Calculated properties

Q: What does r2SCAN give for MgZr2Sn in I4/mmm?
A: The bulk resistivity times mean free path along the axis where the product is largest is 37.8 ×10⁻¹⁶ Ω m².

Q: What does HSE06 give for spinel CdRh2O4 (temperature: 300)?
A: The lattice thermal conductivity along the most conductive direction at room temperature from the Boltzmann transport equation with HSE06 is 31.64 W/mK, the directionally averaged lattice thermal conductivity κ_L of the isotopically pure crystal at room temperature from the HSE06 phonon BTE is 32.22 W/mK, the relative contribution of four-phonon processes to the scattering of heat-carrying modes at room temperature, from the Boltzmann transport equation with HSE06 is 4.0 %, the phonon mean free path at 50% cumulative lattice thermal conductivity at room temperature (BTE, HSE06) is 149.0 nm, the HSE06 lattice thermal conductivity in the a direction at room temperature from the phonon BTE is 31.64 W/mK and the lattice thermal conductivity along the b axis at room temperature from the Boltzmann transport equation with HSE06 is 31.64 W/mK.

Task: estimate the HSE06 result for TiMoSi3C5 in P3m1 (ε_biax = +1% in the (0001) plane).
Answer: near-Fermi-level density of states (DOS, window half-width ≈ 0.2 eV) 0.211 states/eV per atom

Task: estimate the r2SCAN+U result for CsCrV2O7 in P2/c (300 K).
Answer: median group velocity of heat-carrying phonons along the direction of highest thermal conductivity 1.8 km/s and κ-weighted median phonon lifetime for transport along the most conductive direction 6.1 ps